First-principles data

ZnInAlO₄ (Imma, No. 74)
functional: DFT (PBEsol)
unit cell volume (Z = 4): 309.4 Å³

Fe₅Pt₄Pd (Pmmm, No. 47)
functional: DFT (PBEsol)
unit cell volume (10 atoms): 133.6 Å³

Ta2Ir (I4/mcm)
functional: DFT (PBE)
unit cell volume (Z = 4): 211.4 Å³
volume per atom: 17.61 Å³

chalcopyrite zinc germanium nitride
functional: hybrid DFT (HSE06)
unit cell volume (16 atoms): 181.7 Å³